With DFT (PBEsol), we obtain for the (010) facet of Au₃Sb₂ in Ibam (17.0 Å slab) an E_surf of 0.50 J/m^2. With r2SCAN+U, we obtain for the (100) facet of Rh₃Fe₂NaO₈ in P4₃32 (remark: may be polar) an E_surf of 1.50 J/m^2. With r2SCAN+rVV10, we obtain for the (001) surface of InSbTe in Pnma an E_surf of 0.17 J/m^2. With r2SCAN+rVV10, we obtain for the (110) facet of zinc-blende BeS an E_surf of 0.87 J/m^2. Calculations on the (101̄1) facet of D019 AlTi₃ (TiAl-terminated, with 2 Ti beneath) with r2SCAN meta-GGA yield an E_surf of 2.25 J/m^2. With r2SCAN meta-GGA, we obtain for the (101̄4) facet of V₃N₂ in R3̄c an E_surf of 2.53 J/m^2. Calculations on the (0001) surface of BaAl(BO3)F2 in P-62c with r2SCAN+rVV10 yield an E_surf of 0.82 J/m^2. Calculations on the (100) facet of Pt₂Ca₂Ge in Fdd2 (4.9 Å slab) with DFT (PBEsol) yield an E_surf of 1.24 J/m^2.